Simulation summary

hexagonal AgPSr in P-6m2
functional: HSE06
total magnetic moment: 0.00 μB/formula unit

tetragonal Fe2Ni3Ru in P4/mmm
functional: r2SCAN
remark: another spin order may be lower
total magnetic moment: 8.07 μB/formula unit

triclinic C8H10S2 in P1
functional: r²SCAN+D4
total magnetic moment: 0.00 μB/formula unit

trigonal B20Hf8Mo4ScSn3 in P-3m1
functional: r2SCAN
total magnetic moment: 0.00 μB/formula unit

SrMnNiGa2 in C2
functional: HSE06
remark: another spin order may be lower
total magnetic moment: 3.76 μB/formula unit

orthorhombic AlLaMgMn2 in F222
functional: r2SCAN
remark: doubtful: it relaxed to a cell whose proportions differ from the given one's by over 8%; another spin order may be lower
total magnetic moment: 7.10 μB/formula unit

Co3Ni2Pd in C2/m
functional: r2SCAN
total magnetic moment: 7.41 μB/formula unit

tetragonal Ba3Bi2Lu2O12Sr in P-4m2
functional: r2SCAN
total magnetic moment: 0.00 μB/formula unit

monoclinic MnNiO6Sb2 in C2/c
functional: r²SCAN+U
total magnetic moment: 5.0 μB/formula unit

tetragonal In3LiMn4Sn4 in I4mm
functional: rev-vdW-DF2
remark: another spin order may be lower
total magnetic moment: 13.09 μB/formula unit

triclinic As16Ba7PbS32 in P1
functional: HSEsol
total magnetic moment: 0.00 μB/formula unit

rhombohedral CrPtS2 in R-3m
functional: MVS
remark: another spin order may be lower
total magnetic moment: 1.90 μB/formula unit

hexagonal C6Ge3Ta5Ti2V2 in P6_3/mmc
functional: r2SCAN
total magnetic moment: 0.00 μB/formula unit

hexagonal Al2FeNiS5 in P6_3/mmc
functional: r²SCAN+rVV10
total magnetic moment: 0.00 μB/formula unit

rhombohedral Ni5O8 in R-3m
functional: r²SCAN+U
total magnetic moment: 0.00 μB/formula unit

rhombohedral Au2C2Hf3 in R-3m
functional: r2SCAN
total magnetic moment: 0.00 μB/formula unit

tetragonal HfTa8 in I4/mmm
functional: r2SCAN
total magnetic moment: 0.00 μB/formula unit

monoclinic As4Mn3Ni5 in Pm
functional: r2SCAN
total magnetic moment: 0.00 μB/formula unit

hexagonal BIr3 in P6_3/mmc
functional: r2SCAN
total magnetic moment: 0.00 μB/formula unit

monoclinic BeN3Re in C2/m
functional: r2SCAN
total magnetic moment: 0.00 μB/formula unit

GaAlSb2 in R3m
functional: HSE06
total magnetic moment: 0.00 μB/formula unit

monoclinic Ag2F8Li3Mn in Cm
functional: r2SCAN
remark: another spin order may be lower
total magnetic moment: 4.00 μB/formula unit

HI in P-4
functional: r²SCAN+rVV10
total magnetic moment: 0.00 μB/formula unit

hexagonal GdLa in P6_3/mmc
functional: r2SCAN
total magnetic moment: 0.00 μB/formula unit

monoclinic Na2S4ScTi in P2/m
functional: optPBE-vdW
remark: other calculations of this phase find no net moment
total magnetic moment: 0.99 μB/formula unit

monoclinic B2O5SrZn in C2
functional: r²SCANh
total magnetic moment: 0.00 μB/formula unit

monoclinic BaLi3Sn2 in C2/m
functional: r2SCAN
total magnetic moment: 0.00 μB/formula unit

orthorhombic CuO6RuTi in Cmmm
functional: r2SCAN
total magnetic moment: 0.00 μB/formula unit

tetragonal FeGa10La2 in I4/mmm
functional: r2SCAN
total magnetic moment: 0.00 μB/formula unit

tetragonal BaCaCoLa2 in P4/mmm
functional: r2SCAN
total magnetic moment: 0.00 μB/formula unit

tetragonal AsIn2LiSe2 in I-4m2
functional: r²SCAN+rVV10
total magnetic moment: 0.00 μB/formula unit

monoclinic I8Mo3 in P2_1/c
functional: r²SCAN+rVV10
total magnetic moment: 0.00 μB/formula unit